First-principles data

Q: What does HSE06 hybrid DFT give for La_Hf–C_O in monoclinic HfO2 (remark: the host may rearrange around C_O–La_Hf(+5); C_O–La_Hf(+5) may not be converged; shallow levels aren't counted)?
A: The highest stable charge is 5 e.